First-principles data

Compound, Space group, Method, Remark, Result
LaMgO₆SrTa, P2₁, DFT (r2SCAN), -, total spin moment 0.00 μB per formula unit
Sr2VMoO6, Fm-3m, DFT (r2SCAN), -, total spin moment per formula unit 0.00 μB
Bi8Cd16Sb7AsO48, R3, r²SCANh, -, net magnetic moment 0.00 μB per formula unit
millerite (NiS), -, PBE+D3, D3 may have made this false, net moment 0.00 μB/formula unit